First-principles data

monoclinic Al₄NPBi₂ (space group Pm) / DFT (LDA) (remark: doubtful: it includes the strain energy of another functional's geometry) / formation energy per atom: -0.27 eV atom⁻¹
tetragonal Mg₃Au₄ (space group I4/mmm) / DFT-r2SCAN / plasma frequency: 7.54 eV / root-mean-square Fermi velocity: 12.1 ×10⁵ m/s / ρλ: 10.9 ×10⁻¹⁶ Ω m² / lowest free-carrier plasma energy: 7.35 eV / maximum plasma frequency: 7.64 eV / electrical resistivity times electron mean free path (ρ·λ) for transport along the best axis: 10.4 ×10⁻¹⁶ Ω m²
Hf2TaC3 (space group Pnma) / DFT-r2SCAN / real part ε_1 of the complex permittivity for 633 nm light: 4.4 / imaginary part of the relative permittivity at 633 nm: 5.8
triclinic Gd₅Y₁₁O₂₄(001) slab (space group P1), Y₃O₄-terminated, with GdO₂ beneath, from the bulk band edges / DFT-r2SCAN / surface ionization energy: 4.91 eV